First-principles data

Formula, Space group, Method, Remark, Result
RbKCd2Br6, "C2/c, monoclinic", r2SCAN+rVV10, -, average QTAIM atomic volume of Rb 26.5 Å^3; average QTAIM atomic volume of K 22.1 Å^3; average QTAIM atomic volume of Cd 19.8 Å^3; average QTAIM atomic volume of Br 39.4 Å^3
K2SmPuTe4, P2/m, r2SCAN+rVV10 shifted to the HSE06 gap, 4f levels left out, calculated offset of the absorption onset above the band gap 0.11 eV; photon energy at which the direct absorption coefficient reaches 10 μm⁻¹ 2.67 eV; α_dir(589 nm) 1.6 per μm; photovoltaic efficiency limit of a 0.5 μm film from direct optical transitions 20.1 %